Tl2Ti5O11 (C2/m)
functional: r2SCAN+U+rVV10
unit cell volume: 997.2 Å³
number of atoms in the cell: 72

CsTlHg2F8 (P2/m)
functional: DFT (r2SCAN)
unit cell volume (Z = 1): 219.2 Å³

VTaN2 (Cmc21, #36)
functional: PET-OMat-S (machine-learned potential)
unit cell volume: 157.6 Å³
number of atoms in the cell: 16
volume per atom: 9.852 Å³

α-quartz SiO2 (P3221)
functional: PET-OMAD-S (machine-learned potential)
unit cell volume (9 atoms): 116.0 Å³
volume per atom: 12.89 Å³

SnCd3MgSiO8 (R3m, #160)
functional: SevenNet-0 (machine-learned potential)
unit cell volume (hexagonal axes): 534.8 Å³
number of formula units Z: 3

L10 PtFe (P4/mmm)
functional: optB86b-vdW
remark: not the ground state; doubtful: the run may have ended in a false, metastable or unconverged electronic or spin state
unit cell volume (Z = 1): 27.24 Å³

V6N (P-31m, #162)
functional: PET-MAD-S 1.6 (machine-learned potential)
unit cell volume (Z = 1): 86.92 Å³

NbCrTi4Si2C8 (Pm)
functional: DFT (PBEsol)
unit cell volume (16 atoms): 191.8 Å³

Sn4HfO10 (Cmmm, #65)
functional: DFT (r2SCAN)
unit cell volume (Z = 4): 731.4 Å³

Ir (iridium)
functional: DFT (PBE)
unit cell volume (4 atoms): 58.05 Å³
volume per atom: 14.51 Å³

AlAu3 (P-6m2, #187)
functional: DFT-LDA
unit cell volume (Z = 1): 65.47 Å³

ordered HgS0.2Te0.8 (Imm2, #44)
functional: DFT (PBEsol)
unit cell volume: 651.8 Å³
number of atoms in the cell: 20

NbI3Br (C2/m, #12)
functional: r2SCAN+rVV10
unit cell volume: 698.2 Å³
number of formula units Z: 4

IrMo4Ti5 (P4/mmm, #123)
functional: PET-OMAD-S (machine-learned potential)
unit cell volume: 150.8 Å³
number of formula units Z: 1

B19 CdAu (Pmma)
functional: r2SCAN+SOC
unit cell volume: 74.61 Å³
number of formula units Z: 2

NbSn2PtTe7Se (Pm)
functional: DFT (PBEsol)
unit cell volume (Z = 1): 335.1 Å³
volume per atom: 27.92 Å³

PbHfO3 (lead hafnate) (R3c, #161)
functional: DFT (r2SCAN)
unit cell volume (hexagonal axes): 422.0 Å³
number of atoms in the cell: 30
volume per atom: 14.07 Å³

InTl2KF4 (Pm, #6)
functional: PBEsol+D3
unit cell volume (8 atoms): 156.0 Å³

Ca3SbBO3 (P63/mmc)
functional: DFT (r2SCAN)
unit cell volume (16 atoms): 291.5 Å³

Cd2CsBO3BrCl (R3, #146)
functional: MACE-MPA-0 (machine-learned potential)
unit cell volume (hexagonal axes, 27 atoms): 780.5 Å³

InAuLu (P-62m, #189)
functional: DFT (r2SCAN)
unit cell volume: 196.0 Å³
number of formula units Z: 3

NiRuVHf (P4mm, #99)
functional: DFT (PBEsol)
unit cell volume: 56.96 Å³
number of formula units Z: 1

Pt2ZrS3Se3 (P3m1, #156)
functional: vdW-DF-C09
unit cell volume: 183.4 Å³
number of atoms in the cell: 9

NiRhP (P4/nmm, #129)
functional: DFT (PBEsol)
unit cell volume (6 atoms): 70.09 Å³
volume per atom: 11.68 Å³

CuLi4Si (P4/mmm, #123)
functional: AM05
unit cell volume (Z = 1): 110.8 Å³
volume per atom: 18.47 Å³

BaMn2Co4As4 (I4/mmm)
functional: DFT (r2SCAN)
unit cell volume (Z = 2): 364.3 Å³

Pd4La2As3Sb (P-4m2, #115)
functional: DFT (PBEsol)
unit cell volume: 199.1 Å³
number of formula units Z: 1

Ca5BaLiNaN2 (Amm2, #38)
functional: DFT (PBEsol)
unit cell volume: 601.4 Å³
number of formula units Z: 2

Al5PAs4 (I-4m2, #119)
functional: MACE-MPA-0 (machine-learned potential)
unit cell volume: 456.2 Å³
number of formula units Z: 2
volume per atom: 22.81 Å³

Al5Cr3V (Imm2, #44)
functional: PET-OMat-S (machine-learned potential)
unit cell volume (Z = 2): 254.4 Å³

B2 TiRu
functional: DFT (PBE)
unit cell volume: 29.26 Å³
number of atoms in the cell: 2
volume per atom: 14.63 Å³

In2ZnSiN4 (I-42m, #121)
functional: hybrid DFT (HSE06)
unit cell volume (Z = 2): 203.5 Å³